| formula | symmetry | case | measured | functional | result |
|---|---|---|---|---|---|
| Co2TiSi | Fm-3m | - | - | r2SCAN meta-GGA | modulus of elasticity in shear 117 GPa; Young modulus 298 GPa; transverse contraction ratio 0.27; crystallographic density Dx 6.90 g/cc; bulk modulus B 218 GPa; universal anisotropy index A^U 0.33 |
| AlSb | P63/mmc | - | AlSb (F-43m): cohesive energy 3.6 eV per atom (enthalpy of atomisation); AlSb (cubic, F-43m): density 4.26 g/cm³ (298 K) | r2SCAN+rVV10 | crystallographic density Dx 5.34 g/cc; energy above the lowest-energy combination of other phases 248 meV/atom; cohesive energy 3.26 eV atom⁻¹; DOS at the Fermi level 0.32 per eV per atom |
| NbRh3 | Pm-3m | - | - | r2SCAN meta-GGA | rate of change of the top mode's frequency with pressure 2.0 cm-1/GPa; Grüneisen parameter of the highest-frequency mode 2.51; lowest Grüneisen parameter among modes from 50 cm-1 upward 2.5; volumetric elastic modulus 274 GPa |
| Cu1 Sr1 Te3 Y1 | No. 63 | (011) facet | - | r2SCAN+rVV10 | E_surf 0.51 J/m2 |